{"compound": "InNbO4", "space_group": "Pnc2", "method": "PET-OMat-S (machine-learned potential)", "conventional cell volume (Z = 2) [Å³]": 152.6, "volume per atom [Å³]": 12.72}